Simulation summary

With r²SCAN+rVV10, we obtain for GaInZnTe4 (space group I-4) (at 300 K) an intragrain lattice thermal conductivity along a for a grain size of 100 nm of 2.1 W/(m·K), a grain-interior phonon thermal conductivity parallel to b at 100 nm grain size of 2.1 W/(m·K) and a single-grain lattice thermal conductivity κl (c axis, 100 nm grain) of 2.5 W/(m·K).
With r²SCAN, we obtain for PbB2O3F2 (space group P31m) (at 300 K) an intragrain lattice thermal conductivity along a for a grain size of 100 nm of 7.1 W/(m·K), a grain-interior phonon thermal conductivity parallel to b at 100 nm grain size of 7.1 W/(m·K) and a single-grain lattice thermal conductivity κl (c axis, 100 nm grain) of 1.8 W/(m·K).
With r²SCAN, we obtain for Li2Si2O5 (space group Ccc2) (at 300 K) an intragrain lattice thermal conductivity along a for a grain size of 100 nm of 5.3 W/(m·K), a grain-interior phonon thermal conductivity parallel to b at 100 nm grain size of 3.9 W/(m·K) and a single-grain lattice thermal conductivity κl (c axis, 100 nm grain) of 6.5 W/(m·K).
Calculations on GaMnTeO6 (space group C2/c) (at 300 K) with r²SCAN+U yield an intragrain lattice thermal conductivity along a for a grain size of 100 nm of 7.0 W/(m·K), a grain-interior phonon thermal conductivity parallel to b at 100 nm grain size of 5.4 W/(m·K) and a single-grain lattice thermal conductivity κl (c axis, 100 nm grain) of 4.3 W/(m·K).
Calculations on L-SbOF (space group Pnma) (at 300 K) with r²SCAN+rVV10 yield an intragrain lattice thermal conductivity along a for a grain size of 100 nm of 0.92 W/(m·K), a grain-interior phonon thermal conductivity parallel to b at 100 nm grain size of 6.1 W/(m·K) and a single-grain lattice thermal conductivity κl (c axis, 100 nm grain) of 0.83 W/(m·K).
Calculations on 8H hexagonal perovskite TaCrBa2O6 (at 600 K) with r²SCAN+U yield an intragrain lattice thermal conductivity along a for a grain size of 100 nm of 2.5 W/(m·K), a grain-interior phonon thermal conductivity parallel to b at 100 nm grain size of 2.5 W/(m·K) and a single-grain lattice thermal conductivity κl (c axis, 100 nm grain) of 2.3 W/(m·K).
With r²SCAN, we obtain for CrV3Se6 (space group P-1) (at 300 K) an intragrain lattice thermal conductivity along a for a grain size of 100 nm of 1.7 W/(m·K), a grain-interior phonon thermal conductivity parallel to b at 100 nm grain size of 1.6 W/(m·K) and a single-grain lattice thermal conductivity κl (c axis, 100 nm grain) of 1.4 W/(m·K).
With r²SCAN, we obtain for Sc6PtO12 (space group R-3) (at 600 K) an intragrain lattice thermal conductivity along a for a grain size of 100 nm of 2.1 W/(m·K), a grain-interior phonon thermal conductivity parallel to b at 100 nm grain size of 2.1 W/(m·K) and a single-grain lattice thermal conductivity κl (c axis, 100 nm grain) of 2.2 W/(m·K).
With r²SCAN+rVV10, we obtain for CdK4As2 (space group R-3m) (at 300 K) an intragrain lattice thermal conductivity along a for a grain size of 100 nm of 1.0 W/(m·K), a grain-interior phonon thermal conductivity parallel to b at 100 nm grain size of 1.0 W/(m·K) and a single-grain lattice thermal conductivity κl (c axis, 100 nm grain) of 0.83 W/(m·K).
Calculations on NiV2O10P2 (space group P21/c) (at 300 K) with r²SCAN+U yield an intragrain lattice thermal conductivity along a for a grain size of 100 nm of 4.8 W/(m·K), a grain-interior phonon thermal conductivity parallel to b at 100 nm grain size of 3.9 W/(m·K) and a single-grain lattice thermal conductivity κl (c axis, 100 nm grain) of 3.2 W/(m·K).
With r²SCAN, we obtain for AlBa2H7 (space group C2/c) (at 300 K) an intragrain lattice thermal conductivity along a for a grain size of 100 nm of 2.9 W/(m·K), a grain-interior phonon thermal conductivity parallel to b at 100 nm grain size of 2.1 W/(m·K) and a single-grain lattice thermal conductivity κl (c axis, 100 nm grain) of 2.6 W/(m·K).
Calculations on RhYF6 (space group R-3) (at 600 K) with r²SCAN yield an intragrain lattice thermal conductivity along a for a grain size of 100 nm of 1.2 W/(m·K), a grain-interior phonon thermal conductivity parallel to b at 100 nm grain size of 1.2 W/(m·K) and a single-grain lattice thermal conductivity κl (c axis, 100 nm grain) of 1.8 W/(m·K).